Calculated properties

r²SCAN+rVV10 predicts that Br$_{2}$I$_{2}$Ta in Immm, orthorhombic has a mean Bader basin volume (Ta) of 14.3 Å³, a mean Bader basin volume (I) of 39.8 Å³ and a mean Bader basin volume (Br) of 34.4 Å³.
vdW-DF3-opt1 gives B2Al4AsSb5 in P3m1 (+6.75% shear strain between [0001] and [1-100]) a lowest optical phonon at the zone centre (negative if imaginary) of 29.94 cm⁻¹.
HSE06 predicts that a neutral Te vacancy (V$_\text{Te}$) (site 2 of 6) in CdTe$_{3}$Zn$_{2}$ in P3m1, trigonal (supercell of 36 atoms) has a calculated widest gap near the Fermi level of 1.744 eV and a calculated gap between filled and empty levels of 1.744 eV.
r²SCAN with HSE06 band edges predicts that interstitial N in beta-Si3N4 in P63/m has a zero phonon line (hole capture at charge -3) of 3.36 eV and an emission width at 300 K (hole capture at charge -3) of 0.69 eV.
r2SCAN gives α-BiB3O6 in C2 a powder d of 2.21 pm/V, a largest d with pump and harmonic polarised alike of 3.67 pm/V and a Miller ratio of 0.179 pm/V.
r2SCAN predicts that Rh$_{4}$RuV$_{4}$ in I4/mmm, tetragonal has a plasma frequency of 3.09 eV, a rms Fermi velocity of 2.35 ×10⁵ m/s, a resistivity times mean free path of 13.9 ×10⁻¹⁶ Ω m², a lowest plasma frequency of 2.69 eV, a highest plasma frequency of 3.76 eV and a resistivity times mean free path along best axis of 10.5 ×10⁻¹⁶ Ω m².
r²SCAN+D4 gives Pt5SbTe2 in I4/mmm a volume of 20 Å³/atom.
r²SCAN with HSE06 band edges predicts that interstitial F (F$_\text{i}$) in alpha-potassium hydrogen fluoride in I4/mcm, tetragonal (under the most favorable growth conditions for the defect) has a formation energy with Fermi level in mid gap of 0.38 eV.
r²SCAN, without spin-orbit coupling, averaged at 300 K, over all directions gives Mg$_{4}$N$_{4}$Si in Cmcm, orthorhombic a mean hole mass of 1.99 mₑ.
r²SCAN+U shifted to the HSE06 gap predicts that Ba$_{2}$CoF$_{6}$ in I4/mmm, tetragonal has a refractive index at long wavelengths of 1.58, an electronic permittivity of 2.49, a refractive index at 589 nm of 1.59, a birefringence at long wavelengths of 0.004, a birefringence at 589 nm of 0.005 and a Abbe number of 80.
HSE06 + spin-orbit coupling gives electrons in Sr5Sn2P6 in Pbam a highest power factor over relaxation time (300 K) of 4.1 ×10¹⁰ W/(m K² s), a highest power factor over relaxation time (600 K) of 13 ×10¹⁰ W/(m K² s) and a highest power factor over relaxation time (900 K) of 24 ×10¹⁰ W/(m K² s).
PBEsol predicts that Ga$_{5}$Ir$_{4}$P in Pna2$_{1}$, orthorhombic has a volume of 15 Å³/atom.
PBEsol predicts that TiSi3C4 in P3m1 (at 2.5 GPa) has a lowest optical phonon at the zone centre (negative if imaginary) of 104.0 cm⁻¹, a mean lattice thermal conductivity at 300 K of 128.4 W/(m K), a lattice thermal conductivity across the c axis at 300 K of 167.9 W/(m K), a lattice thermal conductivity along the c axis at 300 K of 49.33 W/(m K) and a mean lattice thermal conductivity at 300 K with a single isotope of each element of 145.0 W/(m K).
r2SCAN predicts that Zn3GaB6PO12 in R3m (remark: signs depend on the cell's orientation) has an ions' part of the Pockels coefficient (r33) of 1.04 pm/V, an ions' part of the Pockels coefficient (r22) of 0.63 pm/V, an ions' part of the Pockels coefficient (r51) of -0.30 pm/V and an ions' part of the Pockels coefficient (r13) of -0.23 pm/V.
r2SCAN predicts that half-Heusler MgCuSb in F-43m has an absorption of a small sphere in water (400 to 700 nm) of 4.2 μm²/μm³ and an absorption of a small sphere in water (700 to 1350 nm) of 0.84 μm²/μm³.
r2SCAN gives CoPd$_{11}$Tl$_{12}$ in Fmmm, orthorhombic a volume of 21 Å³/atom.